Computed values

Q: What does r2SCAN+U, scaled to measurement give for cubic double perovskite Ba2ZnWO6?
A: The photoluminescence (PL) emission energy of divalent manganese from r2SCAN with a Hubbard U correction is 1.60 eV.

Task: estimate the r2SCAN+U, scaled to measurement result for Ca3Ag3Mg4F17 [Pmc21] (ion: Mn2+).
Answer: photoluminescence (PL) emission energy of divalent manganese from r2SCAN with a Hubbard U correction 2.40 eV

Task: estimate the r2SCAN+U, scaled to measurement result for NaLiCd2Al2F12 [P312].
Answer: photoluminescence (PL) emission energy of divalent manganese from r2SCAN with a Hubbard U correction 2.49 eV

Q: What does r2SCAN+U, scaled to measurement give for kononovite (NaMg(SO4)F)?
A: The photoluminescence (PL) emission energy of divalent manganese from r2SCAN with a Hubbard U correction is 1.94 eV.